Within DFT (r2SCAN), Ir1 Ni1 Pd2 Si4 [Pm, #6] is found to have an average nearest-neighbor distance at the 6-coordinate Ir site of 2.472 Å.